DFT results

According to r2SCAN, MnCo in Cmcm, No. 63 has a cell volume V (Z = 8) of 162.4 Å³.